We ran r²SCAN on AgBiPdS3 (P212121) and found that its atomic volume is 22.1 Å^3/atom.